Simulation summary

| crystal | space group | case | functional | remark | unpaired electrons (charge -4) |
|---|---|---|---|---|---|
| Te₂O₃F₂ | P1̄ | Te self-interstitial (Teᵢ) | r²SCAN+rVV10 with HSE06 band edges | further charges may be stable | 0.00 |